| formula | symmetry | expt. | functional | vibrational entropy (50 K) [J/(mol K)] | vibrational entropy (100 K) [J/(mol K)] | vibrational entropy (200 K) [J/(mol K)] | vibrational entropy (298 K) [J/(mol K)] | vibrational entropy (600 K) [J/(mol K)] | vibrational entropy (1000 K) [J/(mol K)] |
|---|---|---|---|---|---|---|---|---|---|
| CdV2(P2O7)2 | P-1 | - | r²SCAN+U | 25 | 88 | 223 | 340 | 617 | 859 |
| HoWO₄Cl | C2/m, no. 12 | - | r²SCAN | 20.3 | 59.5 | 128.8 | 179.9 | 285.6 | 369.6 |
| ordered Ba₀.₈Sr₀.₂S | Immm, no. 71 | - | r²SCAN+rVV10 | 9.6 | 28.8 | 57.4 | 76.2 | 110.2 | 135.6 |
| As2OS2 | P1 | - | r²SCAN+rVV10 | 22.5 | 54.5 | 108.5 | 149.0 | 229.0 | 291.0 |
| BaS₂F₁₀ | C2/c, no. 15 | - | r²SCAN+rVV10 | 47 | 118 | 240 | 337 | 536 | 694 |
| AgFeO₄ | P-1, no. 2 | - | r²SCAN+U | 9.6 | 34.2 | 85.2 | 127.8 | 218.4 | 291.6 |
| 3R-copper indium oxide (CuInO2) | - | - | r²SCAN | 10.0 | 30.0 | 66.4 | 95.6 | 157.2 | 206.4 |
| smithsonite (zinc carbonate) (ZnCO3) | R-3c, no. 167 | standard entropy 82.4 J/(mol K) (smithsonite, 298 K) | r²SCAN | 3.5 | 18.0 | 51.5 | 79.5 | 143.0 | 199.0 |
| SrNp₂F₁₂ | I4/mcm, no. 140 | - | r²SCAN | 51 | 144 | 308 | 430 | 672 | 858 |
| BaSr3Si2 | Pmc21 | - | r²SCAN | 43.8 | 108.0 | 197.4 | 254.4 | 357.0 | 433.2 |
| CrSnMoO₆ | P4₂nm, no. 102 | - | r²SCAN+U | 4.5 | 25.2 | 84.6 | 142.2 | 272.7 | 380.7 |
| Ti₅Si₄ | Pnma, no. 62 | - | r²SCAN | 5.4 | 35.1 | 118.8 | 189.9 | 333.9 | 445.5 |
| AlSiTe3 | P-31m | - | r²SCAN+rVV10 | 27.5 | 71.5 | 137.0 | 181.5 | 265.0 | 328.0 |
| monoclinic cobalt monogermanide (CoGe) | C2/m, no. 12 | - | r²SCAN | 3.8 | 16.4 | 41.0 | 58.6 | 92.0 | 117.0 |
| PNF2 | Cmc21 | - | r²SCAN+rVV10 | 14.0 | 30.8 | 58.4 | 80.8 | 133.2 | 178.8 |
| SrLa₂ZrO₆ | R3, no. 146 | - | r²SCAN | 20 | 68 | 165 | 242 | 400 | 524 |